PbAlIO6 (P312, no. 149), at 600 K; DFT (r2SCAN); a-axis κ_ph within one 100 nm crystallite 2.9 W/mK; intragrain lattice thermal conductivity along b for a grain size of 100 nm 2.9 W/mK; κ_L along c in a single 100 nm grain 1.3 W/mK
CuAu-ordered GaAlN2, point defect Si_Ga; hybrid DFT (HSE06); E(1+/0) - E_VBM 4.12 eV; E_CBM - E(1+/0) 0.05 eV
Rh4ZnAl3 (Pmmm); DFT (r2SCAN); bulk modulus B_0 211 GPa
P63/mmc Ti2AlC(0001) on F-43m SiGe(110); r²SCAN+rVV10; shortest film–substrate distance 2.46 Å; interface dipole (ID) -0.04 eV
CuMg2V2O8 (P2_1/c, no. 14); DFT (r2SCAN); copper site moment 0.67 μB
KNa2PuO5 (Immm, no. 71); DFT (r2SCAN); ΔH_f -2.24 eV atom⁻¹
wurtzite aluminum nitride, diffusion of N-site S via N vacancies, charge state +2; DFT (r2SCAN) (remark: The guest and the vacancy have formal charges of one sign, so they may repel, and be kept together only by the definition; this method missed its lab check); ΔE_m for migration in the (0 0 1) plane 4.79 eV
BiFe(AsO4)2 (I-4m2, no. 119); r²SCAN+U; m_e* in the ab plane 35 mₑ; electron effective mass along c 14 mₑ
La3MgIr8 (R3m, no. 160); DFT (r2SCAN); shortest Ir–Ir bond length 2.65 Å; La–Ir nearest-neighbor distance 3.07 Å; Mg–Ir nearest-neighbor distance 3.07 Å
La6IrSe3S2 (C2/m, no. 12); r²SCAN+rVV10; unscreened free-carrier plasma energy ħω_p 2.36 eV; minimum unscreened ħω_p over polarizations 1.98 eV; lowest volume plasmon energy E_p 11.73 eV; α_s (opaque sample) 56 %; luminous transmittance T_lum for a 10 nm thin film 72 %; hyperbolic bandwidth 0.00 eV
C12H12N2O2 (C2/c, no. 15); r²SCAN+rVV10; effective mass of holes in the a direction 5.0 mₑ; hole mass along the b-axis 7.5 mₑ
Hf7ZrO16 (P-1), Hf vacancy, site 2i at 0.33 0.09 0.97; r²SCAN with HSE06 band edges; zero-phonon line (ZPL) for electron capture at q = -3 3.59 eV; relaxation energy for electron capture in charge state -3 1.49 eV; ⟨ħω⟩ (e⁻ capture, initial q = -3) 56 meV; Huang–Rhys factor S (lower bound, electron capture, q = -3) 26.3; classical electron capture barrier ΔE_b (initial charge -3) 0.74 eV; luminescence band maximum for radiative capture of an electron by the defect with charge -3 2.10 eV